DFT results

[DFT (r2SCAN)] scandium chromium oxide (ScCrO₄) (space group I4₁/amd, tetragonal), (100) surface plane, outermost layer O, subsurface ScCrO₂: perpendicular relaxation of the outermost oxygen atoms away from the slab's central plane = 0.00 Å